We ran PBEsol on TaMoCoRh [Pmmm] and found that its volume of the conventional unit cell (4 atoms) is 55.88 Å³. We ran r²SCAN+rVV10 on AgRuO(PO4) [Pmc21] and found that its volume of the unit cell is 368.0 Å³ and its number of atoms in the cell is 32. When Ba2VO4 [I4/mmm] is calculated with HSE03, the unit cell volume is 210.9 Å³ and the number of atoms in the cell is 14. When Na2CuF4 [P21/c] is calculated with PET-OMat-S (machine-learned potential), the unit cell volume is 179.5 Å³ and the number of atoms in the cell is 14. When cubic AuAgSb [F-43m] is calculated with r²SCAN+SOC, the volume of the unit cell is 271.3 Å³, the number of atoms in the cell is 12 and the volume per atom is 22.61 Å³. When Sr3Ru2Ge7 [Cmmm] is calculated with r2SCAN, the volume of the conventional unit cell (24 atoms) is 517.4 Å³. We ran r2SCAN on orthorhombic LaNi2Sn [Pmma] and found that its conventional cell volume (Z = 2) is 158.2 Å³. We ran PBE on tetragonal Ca2ScVO6 [I4/m] and found that its cell volume (20 atoms) is 234.0 Å³ and its volume per atom is 11.70 Å³. When YRh [P63/mmc] is calculated with PBEsol, the cell volume V is 85.90 Å³ and the number of formula units Z is 2. We ran HSE06 on monoclinic Ag2SiSe3 [Cc] and found that its conventional cell volume (Z = 4) is 589.0 Å³ and its volume per atom is 24.54 Å³. We ran PBE on tetragonal Sc2VIr5B2 [P4/mbm] and found that its volume of the conventional unit cell (Z = 2) is 272.4 Å³. When orthorhombic Sc2Cr3Si4 [Pnma] is calculated with r2SCAN, the conventional cell volume is 526.7 Å³ and the number of formula units Z is 4.